DFT results

| Crystal | Space group | Theory | Remark | Result | experimental value |
|---|---|---|---|---|---|
| BeNiCr2O5 | Pbam | r²SCAN | - | mass density 4.94 g/cm³ | - |
| amorphous Si26Ag16S58 | - | r2SCAN+rVV10 | a learned potential made the glass | ρ 3.20 g/cm³ | - |
| Rb2P3 | Fmmm | r2SCAN+rVV10 | - | mass density 2.81 g/cm³; decomposition energy ΔEd (compound minus competing phases) -46 meV/atom; cohesive energy per atom 3.03 eV/atom | - |
| TiVB4 | P6/mmm | r²SCAN | - | mass density 4.84 g/cm³; decomposition energy ΔEd (compound minus competing phases) 4 meV/atom; cohesive energy per atom 6.63 eV/atom; density of states at the Fermi level 0.31 per eV per atom | - |
| Mo7Se8 | #2 | r²SCAN | - | mass density 6.85 g/cm³; decomposition energy ΔEd (compound minus competing phases) 50 meV/atom; cohesive energy per atom 4.52 eV/atom; density of states at the Fermi level 0.24 per eV per atom | - |
| spinel HgCr2O4 | - | r2SCAN+U | - | mass density 7.44 g/cm³; decomposition energy ΔEd (compound minus competing phases) 9 meV/atom | density 7540 kg/m³ (cubic F) |
| CoNi | #51 | r²SCAN | - | mass density 9.19 g/cm³ | - |
| CsDyMgSe3 | #63 | r²SCAN | - | mass density 4.85 g/cm³; decomposition energy ΔEd (compound minus competing phases) -1 meV/atom | - |
| MgRuO4 | #13 | r²SCAN | - | mass density 4.89 g/cm³; decomposition energy ΔEd (compound minus competing phases) 43 meV/atom; cohesive energy per atom 4.83 eV/atom | - |
| MgNbRh2 | #225 | r²SCAN | - | mass density 8.756 g/cm³; mean nearest-neighbour (NN) spacing 2.710 Å; unit cell dimension a 6.258 Å; mean bond length between the Rh site and its 8 nearest neighbours 2.710 Å | - |
| Zr5AuIn2 | P4/mmm | GGA-PBEsol | - | mass density 8.81 g/cm³; decomposition energy ΔEd (compound minus competing phases) 41 meV/atom; density of states at the Fermi level 0.98 per eV per atom | - |
| Zr4TaGe3 | #140 | r²SCAN | - | mass density 8.38 g/cm³; decomposition energy ΔEd (compound minus competing phases) 46 meV/atom; cohesive energy per atom 6.08 eV/atom; density of states at the Fermi level 0.57 per eV per atom | - |